First-principles data

Formula	Symmetry	Functional	Remark	Result
Ta4AlGa	Cmmm, no. 65	PET-OMat-S (machine-learned potential)	-	volume of the conventional unit cell 209.2 Å³; number of formula units Z 2; volume per atom 17.44 Å³
LaCuGe	P-6m2, no. 187	r²SCAN	-	volume of the conventional unit cell 66.12 Å³; number of atoms in the cell 3
Ba2InPaS6	P21/c	r2SCAN+rVV10	-	unit cell volume 528.0 Å³; number of atoms in the cell 20; volume per atom 26.40 Å³
TiSiO4	Cmmm	PBEsol	-	volume of the unit cell (Z = 2) 110.2 Å³
LiSbO3 (lithium metaantimonate)	R-3, no. 148	HSE06	-	cell volume V (hexagonal axes) 342.9 Å³; number of atoms in the cell 30
ZnAl4Sb4S	R3m	r²SCAN	-	unit cell volume (hexagonal axes) 830.1 Å³; number of atoms in the cell 30
MgAs2	I4_122, no. 98	HSE06	-	cell volume 290.0 Å³; number of atoms in the cell 12
HfPtO4	C2/m, no. 12	HSE06+D3	-	volume of the unit cell 146.9 Å³; number of atoms in the cell 12
B3GaAlSb5	R3m, no. 160	PBEsol	-	unit cell volume (hexagonal axes, Z = 3) 656.7 Å³; volume per atom 21.89 Å³
BaCuSn3	I4mm	r2SCAN+rVV10	-	volume of the unit cell (Z = 2) 264.3 Å³
IrCu2Al4	Cmmm	r²SCAN	-	unit cell volume (Z = 2) 200.6 Å³
Cu2MgGeTe4	I-42m, no. 121	HSE06	-	cell volume V (Z = 2) 458.1 Å³
Cd3N2	R-3c	LDA	-	cell volume V (hexagonal axes) 443.1 Å³; number of atoms in the cell 30; volume per atom 14.77 Å³
BaZn2Si	Pmmn, no. 59	PET-OMat-S (machine-learned potential)	-	volume of the conventional unit cell 184.5 Å³; number of formula units Z 2; volume per atom 23.07 Å³
RbZnAs	P-6m2	HSE06	-	volume of the unit cell 86.53 Å³; number of atoms in the cell 3; volume per atom 28.84 Å³
Mg3N2	R-3c	PBEsol	-	cell volume V (hexagonal axes, 30 atoms) 360.4 Å³; volume per atom 12.01 Å³
CuAl2CGe	P3m1, no. 156	PBE	doubtful	cell volume V (5 atoms) 75.32 Å³
Cd2Zn5S5Te2	R3m, no. 160	r²SCAN	-	cell volume (hexagonal axes) 995.7 Å³; number of atoms in the cell 42
Mg2ZrSn	P4/nmm	r²SCAN	-	unit cell volume 177.0 Å³; number of formula units Z 2
zinc-blende boron monophosphide	-	PBEsol+D3(BJ)	-	cell volume V 90.68 Å³; number of formula units Z 4
La2CuAu3Pb4	P-4m2	PET-MAD-S 1.6 (machine-learned potential)	-	unit cell volume (10 atoms) 255.9 Å³
NbSeSH	R3m, no. 160	PET-OMat-S+D3(BJ) (machine-learned potential)	-	volume of the conventional unit cell (hexagonal axes) 186.3 Å³; number of atoms in the cell 12
NbNi2Zn3	P4/mmm, no. 123	r²SCAN	-	cell volume (Z = 1) 77.99 Å³
HfTaAg	P4/nmm, no. 129	PBEsol	-	cell volume V 110.1 Å³; number of formula units Z 2; volume per atom 18.36 Å³
Ti3PtN	I4/mcm, no. 140	PBE	-	unit cell volume 275.8 Å³; number of formula units Z 4
Ti2PtCu	P4/mmm, no. 123	SevenNet-l3i5 (machine-learned potential)	-	unit cell volume 60.89 Å³; number of formula units Z 1; volume per atom 15.22 Å³
Hf3ZrN4O2	Amm2, no. 38	r²SCAN	-	unit cell volume 346.3 Å³; number of formula units Z 2
LaAu	P6_3/mmc, no. 194	r2SCAN+rVV10	-	unit cell volume (4 atoms) 119.4 Å³; volume per atom 29.85 Å³
Ba2RuO6	P21/c	r²SCAN	-	cell volume 1087 Å³; number of atoms in the cell 72; volume per atom 15.10 Å³
polar orthorhombic zirconium(IV) oxide	-	PBEsol	-	volume of the unit cell (Z = 4) 135.5 Å³
Sn2Si	P3m1, no. 156	rSCAN	-	conventional cell volume (6 atoms) 178.4 Å³
PbCaHf2O6	Pmm2, no. 25	SevenNet-0 (machine-learned potential)	-	unit-cell volume (Z = 1) 142.9 Å³